| Crystal | Symmetry | Method | Result |
|---|---|---|---|
| Na3LiSe2 | P-4m2 | DFT-r2SCAN | unit-cell volume 144.2 Å³; number of atoms in the cell 6 |
| In6GeS | P-6m2 | DFT (LDA) | unit-cell volume 230.1 Å³; number of atoms in the cell 8 |
| MgZrF6 | Fm-3m | PET-MAD-S 1.6 (machine-learned potential) | unit-cell volume (Z = 4) 508.7 Å³ |
| CsRbI8 | Pc | DFT-PBE | unit-cell volume (20 atoms) 1040 Å³ |